DFT results

Formula & Symmetry & System & experiment & Method & Remark & Result \\
\hline
BaSrIrH5 & P-4m2 & - & - & DFT (r2SCAN) & - & magnetic moment per atom 0.00 μB per atom \\
monoclinic ZrTi$_{2}$S$_{6}$ & P2$_{1}$/m & - & - & r²SCAN+rVV10 & - & density 3.42 g cm⁻³; energy above the lowest-energy combination of other phases 15 meV/atom; cohesive energy per atom 5.40 eV per atom \\
YBr & P-3m1 & sheet, 1 layer & - & r²SCAN+D3(BJ) & - & energy of cleavage 0.23 J m⁻² \\
monoclinic Nd$_{2}$MgTi$_{4}$O$_{12}$ & Pm & - & - & DFT (r2SCAN) & - & ΔH$_{f}$ -3.40 eV per atom \\
tetragonal Mn$_{2}$Rh$_{4}$AlSb & P4/mmm & - & - & DFT (r2SCAN) & - & maximum atomic magnetic moment μ$_{max}$ 4.01 Bohr magnetons; saturation magnetization 1.01 T; Fermi-level spin polarization magnitude 74 %; energy of the lowest non-ferromagnetic order relative to the ferromagnetic state 26 meV per magnetic atom \\
tetragonal Ti$_{2}$RuMo & P4/mmm & - & - & DFT (PBEsol) & - & density 8.275 g cm⁻³; ⟨d$_{NN}$⟩ 2.662 Å; unit-cell edge length a 3.070 Å; lattice parameter c 6.234 Å; mean Mo-site bond distance (CN = 8) 2.693 Å \\
orthorhombic NaGa$_{2}$PTe$_{2}$ & Amm2 & - & - & HSEsol & - & magnetic moment per atom 0.00 μB per atom \\
orthorhombic Os$_{2}$O$_{3}$Cl$_{2}$ & Pmmm & - & - & DFT (r2SCAN) & - & density 5.65 g cm⁻³; energy above the lowest-energy combination of other phases 157 meV/atom; cohesive energy per atom 4.69 eV per atom; DOS(E$_{F}$) 0.21 per eV per atom \\
IrTe & P63/mmc & - & - & r²SCAN+rVV10, from the optical spectrum & - & Drude plasma energy ħω_p 6.24 eV \\
orthorhombic Si$_{2}$CSn & Fmm2 & - & - & PET-OMat-S (machine-learned potential) & without LO-TO splitting & highest Γ-point phonon frequency 678 cm-1 \\
triclinic Rb$_{2}$AgBSe$_{4}$ & P$\bar{1}$ & - & - & r²SCAN+rVV10 & - & ΔH$_{f}$ -0.67 eV per atom \\
alpha-boron & - & at 2.5 gigapascals & B (phase not stated) at ambient pressure: band gap = 1.55 eV (298 K) & HSE06@PBE & - & calculated band gap 1.82 eV \\
hexagonal Y$_{2}$B$_{2}$Cl & P$\bar{6}$m2 & - & - & a learned potential, which relaxed it where DFT didn't & - & average atomic volume at the MLIP-relaxed geometry 15.30 Å3/atom; ΔE$_{f}$ (MLIP-only relaxation) -1.111 eV per atom; energy above the hull after geometry optimization with a machine-learning force field alone 38 meV/atom \\
rhombohedral nickel orthovanadate & R$\bar{3}$m & - & - & r²SCAN+rVV10 & - & ΔH$_{f}$ -1.99 eV per atom \\
rhombohedral rubidium hexafluorophosphate & R$\bar{3}$ & gap: HSE06 & - & the Bethe-Salpeter equation (on r²SCAN's bands) & - & lowest singlet exciton binding energy from the Bethe–Salpeter equation 2.713 eV; splitting between the lowest singlet and the lowest bright exciton 1020 meV; total oscillator strength of the lowest bright exciton 0.74 per nm³; oscillator strength f of the lowest-energy bright exciton, maximized over light polarization 1.1 per nm³; energy of the lowest singlet exciton relative to the lowest triplet 427.7 meV \\
hexagonal Tm$_{2}$AgGe$_{3}$ & P6/mmm & - & - & DFT (r2SCAN) & - & ΔH$_{f}$ -0.52 eV per atom \\